At the DFT (r2SCAN) level, Y5Pd4Cu [P4/mmm] shows a cell volume V (10 atoms) of 212.9 Å³.